Calculated properties

crystal; space group; method; remark; result
Rn; Fm-3m; rVV10; -; volume of the unit cell (4 atoms) 236.2 Å³
cotunnite SrF2; -; r²SCAN; -; "volume of the unit cell 176.2 Å³; number of formula units Z 4; volume per atom 14.68 Å³"
Mg3PdAl3Ge2; P-62m, hexagonal; vdW-DF3-opt2; -; "volume of the unit cell 158.8 Å³; number of atoms in the cell 9"
Sc2Te3; R-3m, rhombohedral; PBE+D3(BJ); -; "volume of the unit cell (hexagonal axes) 426.2 Å³; number of atoms in the cell 15"
PbPt2O4; Pnma, orthorhombic; r²SCAN; -; volume of the unit cell (Z = 4) 415.2 Å³
Sc3InN4; P-43m, cubic; HSE06; -; "volume of the unit cell 117.0 Å³; number of formula units Z 1"
TaV5Rh2; P-4m2; BEEF-vdW; -; volume of the unit cell (8 atoms) 114.8 Å³
Hf2PtAg3; P4mm; r²SCAN; -; "volume of the unit cell 108.3 Å³; number of formula units Z 1"
NaFeGa4O8; Pm, monoclinic; r²SCAN+U; -; volume of the unit cell (Z = 4) 595.8 Å³
La6NiRu2; C2/m, monoclinic; r²SCAN; -; volume of the unit cell (18 atoms) 564.7 Å³
Hf4Ni; I4/mmm, tetragonal; PBEsol; -; "volume of the unit cell (10 atoms) 189.5 Å³; volume per atom 18.95 Å³"
S; P3_121, trigonal; LAK; doubtful: it relaxed to a cell whose proportions differ from the given one's by over 8%; "volume of the unit cell (3 atoms) 78.88 Å³; volume per atom 26.29 Å³"